NiV3S6 (space group P-1); r²SCAN; computed band gap 0.00 eV
La4O (space group Pm-3m); vdW-DF3-opt2 (remark: doubtful); density of states within about 0.2 eV of the Fermi level 1.156 states/eV per atom
Ce2O(CN2)2 (space group C2/c); r2SCAN shifted to the HSE06 gap; refractive index at 589 nm (at 30° from a) 1.87; refractive index at 589 nm (along b) 2.01; refractive index at 589 nm (at 45° from c) 2.17
P63/mmc Be(10-11)/Ia-3 Lu2O3(110) stack; r2SCAN+rVV10 with HSE06 band edges (remark: this method failed a lab check: a barrier's change between two metals on one substrate); electron barrier 1.89 eV; hole barrier 3.82 eV
SrRh6P4 (space group P-6m2); r²SCAN; reflectance (450 nm) 54 %; reflectance (550 nm) 50 %; reflectance (633 nm) 51 %; reflectance (650 nm) 51 %
In4SbSe3 (space group I4/mmm), +0.5% biaxial strain in the (001) plane; r²SCAN; density of states within about 0.2 eV of the Fermi level 0.358 states/eV per atom; energy relative to the unstrained cell 0.340 meV/atom; mean in-plane stress, positive in tension 0.498 GPa
Fr3MnO4 (space group Imm2); r2SCAN+U+rVV10; Curie Weiss temperature -1.4 K
Ba2LaAsO6 (space group C2/m); PBEsol+D3 (remark: doubtful); mean electron effective mass 0.49 m_e
Ni6RuPt5 (space group Immm); r²SCAN; states at the Fermi level 1.10 per eV per atom
Nb5Cr (space group Cmmm), -3.6% biaxial strain in the (010) plane; GGA-PBEsol; lowest optical phonon at the zone centre (negative if imaginary) 119.2 cm⁻¹
V2Pd3Au2 (space group P-1); r²SCAN; volume 15.4 Å³/atom
Sr3Al2Si2 (space group Immm); r²SCAN; unscreened plasma energy of free electrons 2.33 eV; least unscreened plasma energy over polarisations 0.74 eV; lowest plasmon 0.72 eV; interband onset 0.69 eV; width of clear window above plasmon 0.00 eV; sunlight absorbed by an opaque piece 60 %
Al2BP2As (space group I-4m2); PET-OMat-S (machine-learned potential); lowest optical phonon at the zone centre (negative if imaginary) 99.17 cm⁻¹
YMgPd4Ga2 (space group R-3m); r²SCAN; plasma frequency 5.98 eV; rms Fermi velocity 7.62 ×10⁵ m/s; resistivity times mean free path 11.1 ×10⁻¹⁶ Ω m²; lowest plasma frequency 5.15 eV; highest plasma frequency 6.36 eV; resistivity times mean free path along best axis 9.80 ×10⁻¹⁶ Ω m²
BiMg2AlO6 (space group R3); HSE; electronic permittivity 3.96; refractive index 1.99; birefringence 0.007; reflectance below the gap 0.110; electronic polarisability 12.6 Å³ per formula unit
CeNiBr6 (space group P-31m); r2SCAN+U+rVV10; formation energy -1.29 eV/atom
C16H22N8NiO10 (space group P-1); r2SCAN+rVV10; formation energy -0.42 eV/atom
CuFeO2 (space group I213); r2SCAN+U; bulk modulus 70 GPa; vs observed: CuFeO2 (delafossite, R-3m): bulk modulus 156 GPa (powder, 3rd-order Birch-Murnaghan fit, high-pressure XRD)
ordered Ba0.5Sr1.5Si (space group Pmc21), mobile electrons; HSE06+SOC; Seebeck coefficient at 300 K (doping 1e+18 per cm³) -328 μV/K; Seebeck coefficient at 300 K (doping 1e+19 per cm³) -150 μV/K; Seebeck coefficient at 300 K (doping 1e+20 per cm³) -45 μV/K
HfTeO5 (space group C2/c); r2SCAN+SOC; valence spin splitting 0.00 meV; valence spin splitting coefficient α 0.00 eV Å; conduction spin splitting 0.00 meV; conduction spin splitting coefficient α 0.00 eV Å
BaZn2In2 (space group I4/mmm); r²SCAN; mean Bader charge (Ba) 1.22 e; mean Bader charge (Zn) -0.38 e; mean Bader charge (In) -0.23 e
I-42d AgAlSe2(110) on top of I-42d MgSiAs2(110); r2SCAN+rVV10; work of separation 1.37 J/m²; shortest distance across 2.35 Å; interface dipole 0.19 eV
InGaS3 (space group Cmc21), mobile electrons; HSE06+SOC; highest power factor over relaxation time (300 K) 5.7 ×10¹⁰ W/(m K² s); highest power factor over relaxation time (600 K) 18 ×10¹⁰ W/(m K² s); highest power factor over relaxation time (900 K) 30 ×10¹⁰ W/(m K² s)
VOSe (space group P3m1); r2SCAN+rVV10; nearest neighbours (V–O) 1.94 Å; nearest neighbours (V–Se) 2.54 Å